r2SCAN predicts that PbBiCuFe2Se6 (Cm) has a formation enthalpy of -0.4 eV per atom.
r2SCAN+rVV10 predicts that CsPd3Pb5 (P6/mmm) (no spin) has a formation enthalpy of -0.2 eV per atom.
HSE06+D3 predicts that Cu₃Ga₃Te₂I₈ (C222) has a formation enthalpy of -0.4 eV per atom.
HSE06 predicts that CuGaGe₂P₄ (I4̄2m) has a formation enthalpy of -0.2 eV per atom.
r2SCAN+U gives Li₃CoMoO₅ (P1̄) a formation enthalpy of -2.0 eV per atom.
PBEsol predicts that ThRh2Si2 (I4/mmm) has a formation enthalpy of -1.1 eV per atom.
r2SCAN gives Pb(BH4)2 (Pa-3) a formation enthalpy of 0.0 eV per atom.
PET-OMAD-S (machine-learned potential) predicts that Mg2TeSe (Cm) has a formation enthalpy of -1.0 eV per atom.
PBEsol gives Sr₂NH (R3̄m) a formation enthalpy of -0.7 eV per atom.
r2SCAN predicts that HfNiBi (P63mc) has a formation enthalpy of -0.2 eV per atom.
r2SCAN+rVV10 gives SrScSb (P4/nmm) a formation enthalpy of -1.0 eV per atom.
r2SCAN+rVV10 gives monoclinic RbTaO₃ a formation enthalpy of -2.9 eV per atom.